{"compound": "Mg5FeRh6", "space_group": "Immm", "method": "r2SCAN", "density [g/cm³]": 7.61, "energy above competing phases [meV/atom]": 4, "cohesive energy [eV/atom]": 4.27, "states at Fermi level [per eV per atom]": 0.48}
{"compound": "Ag2ZnSiTe4", "space_group": "I-4", "method": "r²SCAN+rVV10", "density [g/cm³]": 5.80, "energy above competing phases [meV/atom]": 1, "cohesive energy [eV/atom]": 3.05}